First-principles data

According to DFT-r2SCAN, ordered Sc₀.₂₅Ga₀.₇₅N (space group Pmc2₁) has a unit cell volume of 193.1 Å³ and a number of atoms in the cell of 16.

At the PET-MAD-S 1.6+D3(BJ) (machine-learned potential) level, HfZrTi2S4Se4 (space group C2/m) shows a unit cell volume of 530.5 Å³ and a number of formula units Z of 2.

At the HISS+SOC level, Ta₃N₂ (space group R3̄c) shows a unit cell volume (hexagonal axes) of 361.7 Å³ and a number of formula units Z of 6.

At the DFT (LDA) level, AsP (space group P2₁) shows a unit cell volume (4 atoms) of 76.63 Å³.

According to DFT-PBE, W₂NbTaS₇O (space group Cm) has a unit cell volume (Z = 2) of 446.7 Å³.

At the PET-MAD-S 1.6 (machine-learned potential) level, rock-salt scandium bismuthide shows a unit cell volume of 218.3 Å³, a number of atoms in the cell of 8 and a volume per atom of 27.28 Å³.

According to DFT-PBEsol, CdMg3ZnS2Te3 (space group Cm) has a unit cell volume of 556.7 Å³, a number of formula units Z of 2 and a volume per atom of 27.84 Å³.

At the MACE-MPA-0 (machine-learned potential) level, Au₂ZrYGe₂ (space group P3m1) shows a unit cell volume (6 atoms) of 121.2 Å³.